Calculated properties

We ran DFT-r2SCAN on orthorhombic Sc<sub>2</sub>HfRu<sub>3</sub>Si<sub>3</sub> (Amm2) and found that its g(E<sub>F</sub>) is 0.26 per eV per atom. When tetragonal Sr<sub>2</sub>Pd<sub>3</sub>CuZn<sub>4</sub> (P-4m2) is calculated with DFT-r2SCAN, the g(E<sub>F</sub>) is 0.36 per eV per atom.